crystal, space group, theory, result
LaMn12C6, "R-3m, rhombohedral", r²SCAN, nearest-neighbour Mn–C distance 2.03 Å; nearest-neighbour La–C distance 3.09 Å
Tl2LaPrS4, "P2/m, monoclinic", r²SCAN+rVV10, nearest-neighbour Pr–S distance 2.87 Å; nearest-neighbour La–S distance 2.89 Å; nearest-neighbour Tl–S distance 3.24 Å
SrNbIr, P4/nmm, r²SCAN, nearest-neighbour Nb–Ir distance 2.57 Å; nearest-neighbour Sr–Nb distance 3.46 Å
Rb2CrMoN4, R3, r²SCAN, nearest-neighbour Cr–N distance 1.80 Å; nearest-neighbour Mo–N distance 1.85 Å; nearest-neighbour Rb–N distance 3.10 Å
Au5Ga2Ge2, "C2/m, monoclinic", r²SCAN, nearest-neighbour Au–Ge distance 2.54 Å; nearest-neighbour Au–Ga distance 2.56 Å
Ni9Al2Te, "P4/mmm, tetragonal", r²SCAN, nearest-neighbour Ni–Al distance 2.47 Å; first-neighbor distance r(Ni–Ni) 2.49 Å; nearest-neighbour Ni–Te distance 2.54 Å
SrAg8Se6, "R-3, rhombohedral", r²SCAN, nearest-neighbour Ag–Se distance 2.72 Å; nearest-neighbour Sr–Se distance 3.08 Å
PaOBr, R-3m, r²SCAN+rVV10, nearest-neighbour Pa–O distance 2.29 Å; nearest-neighbour Pa–Br distance 3.07 Å
K2Cm2Ti3O10, "I4/mmm, tetragonal", r²SCAN, nearest-neighbour Ti–O distance 1.75 Å; Cm–O nearest-neighbor distance 2.50 Å; nearest-neighbour K–O distance 2.74 Å
Zr4Rh5Ir, C2/m, r²SCAN, nearest-neighbour Zr–Rh distance 2.67 Å; nearest-neighbour Zr–Ir distance 2.73 Å
Ba5SiO4Cl6, "C2/c, monoclinic", r²SCAN, nearest-neighbour Si–O distance 1.63 Å; nearest-neighbour Ba–O distance 2.59 Å; nearest-neighbour Ba–Cl distance 3.03 Å
La2Ru3RhGe4, P-4m2, r²SCAN, nearest-neighbour Ru–Ge distance 2.43 Å; nearest-neighbour Rh–Ge distance 2.45 Å; nearest-neighbour La–Ru distance 3.31 Å
Eu3In2P4, "Pnnm, orthorhombic", r²SCAN+rVV10, nearest-neighbour In–P distance 2.57 Å; nearest-neighbour Eu–P distance 2.92 Å
CsPb3Cu4Cl12, "R32, rhombohedral", r²SCAN+U+rVV10, nearest-neighbour Cu–Cl distance 2.19 Å; nearest-neighbour Pb–Cl distance 2.79 Å; nearest-neighbour Cs–Cl distance 3.42 Å
Cu4Au3Al2, "P-1, triclinic", r²SCAN, first-neighbor distance r(Cu–Cu) 2.55 Å; nearest-neighbour Cu–Al distance 2.58 Å; nearest-neighbour Au–Al distance 2.62 Å
ordered Cu3Ga0.25Al0.75, "P4/mmm, tetragonal", r²SCAN, nearest-neighbour Cu–Al distance 2.57 Å; first-neighbor distance r(Cu–Cu) 2.57 Å; nearest-neighbour Cu–Ga distance 2.58 Å